Formula & Symmetry & Case & Functional & Remark & Result & measured \\
\hline
Pd$_{2}$PbSn$_{3}$ & R3m & - & DFT (PBEsol) & metallic, and in good metals electrons carry most of the heat & mean sound velocity (Debye average) 1.66 km s⁻¹; maximum speed of sound in any direction 3.59 km s⁻¹; minimum sound velocity over all directions 1.34 km s⁻¹; longitudinal acoustic impedance of the polycrystalline aggregate 32.5 MRayl; minimum lattice thermal conductivity at 300 K (Cahill model) 0.43 W/(m·K) & - \\
ZnPaSbO6 & P312 & - & HSE06 with spin-orbit coupling & - & HSE06+SOC band gap 4.34 eV; spin splitting at the top of the valence band with the HSE06 hybrid functional 72 meV; CB-edge spin splitting Δ$_{c}$ from HSE06 74 meV; HSE06 conduction-band-edge Rashba constant 0.36 eV Å; uniaxial spin fraction at the CB edge (HSE06) 86 %; overall uniaxial spin fraction at the conduction band minimum in HSE06 70 % & - \\
Rh$_{3}$Pt & P$\bar{6}$m2 & - & PET-OMAD-S (machine-learned potential) & - & minimum optical phonon frequency ω$_{min}$ at the Γ point (imaginary modes negative) 69.07 cm⁻¹ & - \\
CrB-type NbB & Cmcm & - & PET-OMAD-S (machine-learned potential) & - & minimum optical phonon frequency ω$_{min}$ at the Γ point (imaginary modes negative) 202.0 cm⁻¹ & - \\
ErOs3B2 & P6/mmm & compare: mixture & RPBE & 4f levels left out & GGA-RPBE atomic volume 13.58 Å³/atom; ΔE$_{f}$ (RPBE) -0.328 eV/atom & - \\
K2BiAs & P212121 & - & r2SCAN+rVV10 & - & enthalpy of formation -0.5 eV/atom & - \\
LuUSi & P4/nmm & - & r2SCAN meta-GGA & - & maximum magnetic moment on an individual atom 1.62 Bohr magnetons; magnetization 0.10 T; abs(P(E$_{F}$)) 7 %; energy of the lowest non-ferromagnetic order relative to the ferromagnetic state -14 meV per magnetic atom & - \\
LaAuSn & P$\bar{6}$m2 & - & r2SCAN meta-GGA & - & K$_{0}$ 55 GPa & - \\
Tl$_{4}$ZrO$_{4}$ & I$\bar{4}$ & - & r2SCAN+rVV10 & - & cell volume per atom 22 Å³/atom & - \\
BaMnO2 & C2/c & - & r2SCAN+U & - & enthalpy of formation -2.4 eV/atom & - \\
tantalum-doped WSe$_{2}$ with a dopant concentration of 10^17.1 cm⁻³, annealed at 425 °C after growth at 600 °C, an anion share of 0.3 and a hydrogen partial pressure of 10^−3.5 bar & - & - & VASP (PBEsol with hybrid band edges) & - & log10 of the hole concentration in cm⁻³ 16.66; supersaturation expressed as a chemical potential difference -1.11 eV & - \\
GeSi3 & P-4m2 & -1.6% biaxial strain in the (001) plane & r2SCAN meta-GGA & - & lattice parameter along the a axis 3.822 angstrom; unit cell dimension c 5.549 angstrom; mass density 3.214 g/cc; mean nearest-neighbour (NN) spacing 2.354 angstrom; shortest Si nearest-neighbour distance 2.346 angstrom; distance from Si to its farthest first-shell neighbor 2.378 angstrom & - \\
Ra3SiO5 & I4/mcm & - & HSE06 hybrid DFT & - & calculated lowest direct bandgap 4.59 eV & - \\
zircon-type lutetium vanadate & - & at a pressure of 3 GPa & DFT (PBEsol) & - & elastic stiffness constant C$_{33}$ 335.6 GPa; elastic stiffness constant C$_{44}$ 47.86 GPa; Poisson's ratio (Voigt–Reuss–Hill average) 0.343; polycrystalline longitudinal sound velocity 6.079 km s⁻¹; transverse sound velocity v$_{t}$ of the polycrystalline aggregate 2.969 km s⁻¹; Debye temperature from elastic constants 428.4 K & - \\
NdInSb$_{2}$ & Cmcm & - & r2SCAN+rVV10 & - & mass density 6.89 g/cc; formation energy ΔE$_{cp}$ relative to the most competing phases 62 meV atom⁻¹; density of states at the Fermi energy 0.23 per eV per atom & - \\
NaAlP$_{2}$S$_{6}$ & Fdd2 & - & r2SCAN meta-GGA & - & total magnetic moment per atom 0.0 Bohr magnetons per atom & - \\
ordered W$_{0.5}$Mo$_{0.5}$Se$_{2}$ & Pmma & - & DFT-LDA & - & orientationally averaged effective hole mass (harmonic average) 0.981 m_0 & - \\
double perovskite Ca$_{2}$ScTaO$_{6}$ & - & temperature: 300, grain: 20 & r2SCAN meta-GGA & - & lattice contribution to the thermal conductivity at 300 K, maximized over direction (Boltzmann equation, r2SCAN functional) 5.42 W/(m·K); isotopically pure average lattice thermal conductivity at 300 K (r2SCAN, BTE) 5.02 W/(m·K); 4-phonon to total scattering rate ratio for heat-carrying modes (phonon BTE, r2SCAN, 300 K) 8 %; phonon mean free path at 50% cumulative lattice thermal conductivity at 300 K (BTE, r2SCAN) 35.0 nm & - \\
B2 ruthenium monoaluminide & - & - & r2SCAN meta-GGA & - & DOS within ~0.4 eV of E$_{F}$ 0.738 states/eV per atom & - \\
HoMgSiH & P4/nmm & - & r2SCAN meta-GGA & - & enthalpy of formation -0.6 eV/atom & - \\
LuGaO$_{3}$(11$\bar{2}$0) & R3c & 5.4-Å-thick slab & r2SCAN+D3(BJ) & doubtful: it includes the strain energy of another functional's geometry & surface energy γ 1.5 J m⁻² & - \\
PbSbAsO6 & P312 & +2% biaxial strain in the (0001) plane & DFT (PBE) & - & strain energy per atom 9.375 meV atom⁻¹; mean in-plane normal stress in the tension-positive convention 5.383 GPa & - \\
Cr$_{2}$UO$_{6}$ & P$\bar{3}$1m & - & r2SCAN meta-GGA & - & mass density 7.29 g/cc; formation energy ΔE$_{cp}$ relative to the most competing phases -24 meV atom⁻¹; atomization energy per atom 6.09 eV/atom & Cr2UO6 (phase not stated): density = 7.31 g/cm³ (calculated from X-ray cell, powder X-ray diffraction) \\
Hf$_{2}$TiC$_{3}$ & Immm & lattice fixed to that of Nb$_{2}$TiC$_{3}$ & DFT (PBEsol) & - & DOS within ~0.2 eV of E$_{F}$ 0.140 states/eV per atom & - \\